DFT results

[PBEsol+DMFT] Co3Pd, (0001)-cut slab, ~8 Å thick, outermost Pd replaced by W: electronic heat capacity coefficient γ = 63.80 mJ/(mol K²)
[PBEsol+DMFT] La2Ni2GeP (Amm2): electronic heat capacity coefficient γ = 9.114 mJ/(mol K²)
[PBEsol+DMFT] V5Se2 (I4/mmm), lattice fixed to that of Nb5Se2: electronic heat capacity coefficient γ = 26.089 mJ/(mol K²)
[PBEsol+DMFT] AlRuNi2C (P4/mmm): electronic heat capacity coefficient γ = 6.580 mJ/(mol K²)